LDA predicts that Al2 Cu1 Ge1 S5 in P3m1 has a cell volume V of 149.7 Å³ and a number of formula units Z of 1. r2SCAN+rVV10 gives Pb6 Te7 Tl2 in Fm-3m a cell volume V of 2096 Å³ and a number of formula units Z of 4.